First-principles data

Compound	Symmetry	System	Functional	Remark	Result	expt.
non-crystalline HfAlLaON (28.4 at.% Hf, 6.7 at.% Al, 2.2 at.% La, 47.6 at.% O and 15 at.% N)	-	-	r2SCAN+rVV10	a learned potential made the glass	Cahill-Watson-Pohl minimum thermal conductivity at T = 300 K 0.95 W/(m K); high-T Cahill-Watson-Pohl minimum thermal conductivity 1.1 W/(m K); P-wave velocity VP 5.10 km s⁻¹; shear wave velocity 2.65 km s⁻¹	-
tetragonal scheelite bismuth vanadium tetraoxide	-	-	HSE06 hybrid DFT	-	calculated energy gap 3.26 eV	-
defect chalcopyrite zinc gallium telluride	-	-	r2SCAN meta-GGA	-	E_form -0.47 eV/atom	-
Ta2O5 on Si(001)	-	-	r2SCAN with dielectric-dependent hybrid r2SCAN band edges	a learned potential made the glass; this method failed its lab check	VBO (Si relative to Ta2O5) 4.13 eV; IPE barrier Φe 1.54 eV	the interface of Si with Ta2O5: valence band offset 3.25 eV (Si's edge is the higher, film, XPS)
anatase (titanium(IV) oxide)	-	P_{i}	r2SCAN with HSE06 band edges	further charges may be stable	transition level (+4/+5) above Ev 3.53 eV; transition level (+4/+5) below Ec 0.11 eV	-
C14H14Cl2N2O4Zn	C2/c	-	r2SCAN+rVV10	-	nitrogen 2p occupation number per atom 4.1; occupied N 2p band center relative to the valence band maximum -6.18 eV; hydrogen 1s occupation number per atom 0.6; occupied H 1s band center relative to the valence band maximum -6.20 eV; zinc 3d occupation number per atom 10; occupied Zn 3d band center relative to the valence band maximum -5.58 eV	-
Rb5Nb2S4Cl9	Immm	-	r2SCAN+rVV10	-	average QTAIM atomic volume of Rb 27.4 Å3; average QTAIM atomic volume of Nb 11.7 Å3; average QTAIM atomic volume of S 23.6 Å3; average QTAIM atomic volume of Cl 31.7 Å3	-
monazite-type CaSO4	P21/c	-	r2SCAN meta-GGA	-	bulk modulus B 76 GPa	CaSO4 (anhydrite, Cmcm): bulk modulus 56.1 GPa (isotropic polycrystal average)
MoPt2	Immm	Pt 4f core level, reference: platinum, in space group 225	r2SCAN meta-GGA	-	electron binding energy with the Fermi level taken as zero 72.01 eV; BE shift 0.94 eV; initial-state CLS 0.51 eV; final-state contribution to the CLS 0.42 eV	-
La3Cu4As4O2	I4/mmm	-	r2SCAN meta-GGA	-	unscreened free-electron (Drude) plasma energy 2.53 eV; smallest principal Drude plasma energy ħω_p 0.55 eV; lowest plasmon energy ħω_pl 1.12 eV; extent of the optically clear region above the plasmon energy 0.00 eV; fraction of incident sunlight absorbed by an opaque specimen 57 %; luminous transmittance of a 10 nm thick film 25 %	-
YSc2Ga	Cmcm	-	r2SCAN meta-GGA	-	Drude plasma frequency 2.86 eV; rms band velocity at the Fermi level 3.18 ×10⁵ m/s; ρ0λ product 20.8 ×10⁻¹⁶ Ω m²; ωp,min 1.47 eV; largest principal value of ωp 4.11 eV; resistivity × MFP along the best axis 10.9 ×10⁻¹⁶ Ω m²	-
BaNpCl6	R-3	-	r2SCAN+rVV10	-	convex hull distance ΔE_hull 30 meV atom⁻¹; atomization energy per atom 4.35 eV/atom; crystallographic density Dx 3.83 g cm⁻³; ΔHf (incl. SOC) -2.470 eV/atom	-
BaBiO2(NO3)	Cm	-	r2SCAN meta-GGA	-	E_form -1.49 eV/atom	-
MgCd4O5	I-4	neutral V_{Cd}, Cd-rich chemical potentials	r2SCAN meta-GGA	-	formation energy before relaxation 6.16 eV; change in total magnetic moment 2 Bohr magnetons	-
HfTiAuCu	P4mm	-	r2SCAN meta-GGA	-	lattice parameter a 3.302 Å; c 6.135 Å	-
monoclinic double perovskite Lu2NiMnO6	-	-	r2SCAN+U	-	crystallographic density Dx 8.83 g cm⁻³; energy above the lowest-energy combination of other phases -13 meV atom⁻¹	-
KRuInH6	P312	-	HSE06 hybrid DFT	-	calculated energy gap 3.32 eV	-
Mg2CuAuAs2	Pm	-	r2SCAN meta-GGA	-	elastic constant C46 13.2 GPa	-
PbHfxTi1−xO3 (x = 0.25)/KTaxSb1−xO3 (x = 0.5) (substrate: BaHf0.25Ti0.75O3(001))	-	-	a dielectric-dependent hybrid + spin-orbit coupling	-	VBO (PbHf0.25Ti0.75O3 relative to KTa0.5Sb0.5O3) 1.30 eV; calculated band gap Eg of PbHf0.25Ti0.75O3 2.48 eV; calculated band gap Eg of KTa0.5Sb0.5O3 4.60 eV	-
HfRh4Zn2Ga	P4/mmm	-	r2SCAN meta-GGA	-	real relative permittivity (n² − k²) at 633 nm 7.2; Im(ε) at 633 nm 18	-
BiCu3S4	I-42m	300 K	r2SCAN meta-GGA	-	100 × F_cubic/F_harmonic at classical thermal displacements 27; percent 4-phonon contribution to τ⁻¹ of heat-carrying phonons 12; percentage contribution of tunneling to thermal conductivity 5	-
BiAuO2	P2_1/m	-	r2SCAN + spin-orbit coupling	-	band gap Eg including spin-orbit coupling (r2SCAN) 1.05 eV	-
La2Rh3PtGa4	P-4m2	-	r2SCAN meta-GGA	-	reflectance trough wavelength 630 nm; reflectivity at the dip wavelength 48 %	-
Sr2GdO4	Pbam	-	r2SCAN meta-GGA	-	μ0M 0.62 T; electron spin polarisation at εF 100 %	-
h-ScN	P63/mmc	-	HSE06 hybrid DFT	-	calculated energy gap 1.47 eV	ScN (Fm-3m): band gap 0.9 eV
KDyO2	R-3m	-	MS-B86bl	-	calculated energy gap 0.00 eV	-
P63/mmc NiSb(0001) on Pm-3n V3Ge(111)	-	-	r2SCAN+rVV10	-	shortest interatomic distance across the interface 2.34 Å; Φ(NiSb) − Φ(V3Ge) 0.583 eV	-
Cr2Ti3Nb(PO4)6	P1	-	HSE06 hybrid DFT	-	calculated minimum vertical gap between the valence and conduction bands 1.36 eV	-
BaIn2Sb4	Pnma	-	the study of doping limits (r2SCAN+rVV10, against HSE06's band edges)	-	n-type doping limit below the CBM -0.089 eV; p-type dopability limit above the valence band edge -0.36 eV	-
ZrTiTe4	P2/m	-	r2SCAN+rVV10	-	⟨q_Bader⟩(Zr) 1.73 e; ⟨q_Bader⟩(Ti) 1.50 e; ⟨q_Bader⟩(Te) -0.81 e	-
Ca5Ge3O11	P-1	-	r2SCAN shifted to the HSE06 gap	-	photon energy hν at the 1 per micron onset of direct absorption 5.44 eV; calculated onset–gap separation (E_onset − E_gap) 0.25 eV; photon energy hν at the 10 per micron onset of direct absorption 6.45 eV; linear absorption coefficient (direct transitions, 589 nm) 0.00 per μm; ideal solar cell efficiency η (thickness L = 0.5 μm, direct absorption) 0.0 %	-
ZnIn2Te2Se2	C2	-	r2SCAN+rVV10 and r2SCAN	signs depend on the cell's orientation	piezoelectric strain coefficient d34 -3.5 pC/N; piezoelectric strain coefficient d36 2.9 pC/N	-